DFT results

MgHfN₂ (#166) by rVV10 => cell volume (hexagonal axes) 137.8 Å³, number of atoms in the cell 12
4H-SiC by PBEsol+D3(BJ) => cell volume 81.72 Å³, number of atoms in the cell 8, volume per atom 10.22 Å³
Ag₂CdSnSTe₃ (#9) by PBEsol => cell volume 967.5 Å³, number of atoms in the cell 32
As₂Te₃ (#12) by vdW-DF3-opt1 => cell volume (Z = 2) 276.7 Å³
Bi₃SbSe₃Te₃ (#8) by r2SCAN+D3(BJ) => cell volume (Z = 2) 629.6 Å³
Ba₈MgMn₂Pd₈Zn (#10) by r2SCAN+rVV10 => cell volume 652.6 Å³, number of formula units Z 1
Ge2MoO7 (P21) by r2SCAN+rVV10 => cell volume (40 atoms) 416.0 Å³
NpCoGe (#62) by r2SCAN => cell volume (Z = 4) 214.0 Å³
In₂Al₅As₆Bi (#160) by LDA => cell volume (hexagonal axes, Z = 3) 1041 Å³, volume per atom 24.78 Å³
Mn3Co3AsP2 (P-6) by PBEsol => cell volume (9 atoms) 101.7 Å³
tetradymite-type Sb₂SeTe₂ (#166) by r2SCAN+D3(BJ) => cell volume (hexagonal axes, Z = 3) 462.1 Å³, volume per atom 30.81 Å³
Cd₂Au₂InSn (#115) by PBEsol => cell volume (Z = 1) 136.8 Å³